Computed values

α-NaFeO2-type KCeS<sub>2</sub> was studied in HSE, where its calculated energy gap equals 2.95 eV.